Compound & Symmetry & Functional & Remark & Result \\
\hline
Pt$_{2}$Co$_{3}$NiCu$_{6}$ & Cm, No. 8 & r²SCAN & - & unit cell volume 291.7 Å³; number of atoms in the cell 24 \\
WNbSe$_{4}$ & P$\bar{6}$m2, No. 187 & PBE+D3(BJ) & - & unit cell volume (Z = 1) 122.8 Å³; volume per atom 20.47 Å³ \\
ferroelectric lithium niobate & - & GGA-PBE & - & unit cell volume (hexagonal axes, Z = 6) 325.6 Å³ \\
Mg$_{4}$ZnO$_{5}$ & I4/m, No. 87 & r²SCAN & - & conventional cell volume 186.8 Å³; number of formula units Z 2; volume per atom 9.340 Å³ \\
SrBi$_{3}$ & Pm$\bar{3}$m, No. 221 & r²SCAN & - & cell volume 128.8 Å³; number of atoms in the cell 4; volume per atom 32.21 Å³ \\
TiV$_{6}$Al$_{2}$ & C2/m, No. 12 & r²SCAN & - & unit-cell volume 261.9 Å³; number of formula units Z 2 \\
K$_{5}$Se$_{3}$ & I4/m, No. 87 & r2SCAN+rVV10 & - & cell volume V 980.2 Å³; number of atoms in the cell 32; volume per atom 30.63 Å³ \\
Zn$_{3}$SiGe$_{2}$C$_{3}$S$_{3}$ & P31m, No. 157 & r²SCAN & - & unit cell volume 177.0 Å³; number of formula units Z 1 \\
In$_{7}$GeIrO$_{7}$ & R3m, No. 160 & r²SCAN & - & cell volume (hexagonal axes) 785.8 Å³; number of formula units Z 3 \\
γ-erbium disilicate & - & HSE & - & unit cell volume 277.6 Å³; number of atoms in the cell 22 \\
Mn$_{2}$Os$_{3}$Si & P$\bar{6}$2m, No. 189 & r²SCAN & - & unit-cell volume (Z = 1) 81.06 Å³; volume per atom 13.51 Å³ \\
Cu3Au-type HfIr$_{3}$ & - & AM05 & - & cell volume V 59.85 Å³; number of formula units Z 1; volume per atom 14.96 Å³ \\
HfPt$_{5}$ & Cmmm, No. 65 & HSE & - & cell volume (Z = 2) 189.5 Å³; volume per atom 15.79 Å³ \\
chalcopyrite CuAlSe2 & I-42d & MACE-MPA-0 (machine-learned potential) & - & cell volume 356.5 Å³; number of formula units Z 4 \\
V3Si & Fm-3m & r²SCAN & - & unit cell volume (16 atoms) 204.8 Å³ \\
gallium phosphide (GaP) & Pa$\bar{3}$, No. 205 & GGA-PBE & - & cell volume (16 atoms) 312.4 Å³ \\
Ru2RhNiAl4 & Pmm2 & GGA-PBEsol & - & volume of the conventional unit cell (Z = 1) 102.7 Å³ \\
thallium hexafluoroarsenate (TlAsF$_{6}$) & R$\bar{3}$, No. 148 & r²SCAN & - & unit cell volume (hexagonal axes) 363.6 Å³; number of atoms in the cell 24 \\
ScNbN$_{2}$I$_{2}$ & P$\bar{6}$m2, No. 187 & PBE+D3(BJ) & - & unit-cell volume 116.3 Å³; number of atoms in the cell 6; volume per atom 19.38 Å³ \\
B5N2P3 & Imm2 & GGA-PBE & - & cell volume V 185.5 Å³; number of formula units Z 2 \\
Mg$_{16}$Ta$_{7}$NbN$_{24}$ & Pm, No. 6 & r2SCANh & - & unit cell volume 629.3 Å³; number of formula units Z 1 \\
Lu$_{3}$CO$_{2}$ & C2/c, No. 15 & r²SCAN & - & unit cell volume 325.0 Å³; number of atoms in the cell 24 \\
Nb$_{2}$Ni$_{3}$Pt$_{3}$ & R32, No. 155 & r²SCAN & - & cell volume (hexagonal axes, Z = 3) 339.6 Å³ \\
Mg3SeTe2 & I-4m2 & GGA-PBEsol & doubtful & unit cell volume 369.7 Å³; number of formula units Z 2 \\
Cu$_{8}$Ga$_{7}$VO$_{16}$ & C2/m, No. 12 & r2SCANh & - & volume of the unit cell (Z = 2) 697.0 Å³ \\
LiAuAl$_{2}$Se$_{4}$ & I$\bar{4}$2m, No. 121 & BLYP & - & conventional cell volume (Z = 2) 413.6 Å³ \\
AuAg$_{2}$Sb$_{3}$ & Amm2, No. 38 & PET-OMat-S (machine-learned potential) & - & cell volume V 283.4 Å³; number of formula units Z 2 \\
rhombohedral antimony selenide & - & DFT-LDA & - & cell volume V (hexagonal axes) 382.7 Å³; number of formula units Z 3; volume per atom 25.51 Å³ \\
Br5 Cl1 In1 Li2 Rb1 & P1 & r2SCAN+rVV10 & - & volume of the conventional unit cell 310.2 Å³; number of formula units Z 1; volume per atom 31.02 Å³ \\
SrCaS$_{2}$ & P4/mmm, No. 123 & DFT-LDA & - & conventional cell volume 95.00 Å³; number of formula units Z 1; volume per atom 23.75 Å³ \\
Hf$_{2}$Ti$_{3}$B$_{2}$C$_{3}$ & Cm, No. 8 & GGA-PBE & - & unit cell volume 235.5 Å³; number of formula units Z 2 \\
LiHgN & R3m & GGA-PBEsol & - & cell volume V (hexagonal axes, Z = 6) 266.4 Å³ \\